Pu2S6ScTl3 (C2/m)
functional: r2SCAN+rVV10
sizes of spin moments (with spin-orbit coupling, Pu): 4.51 μB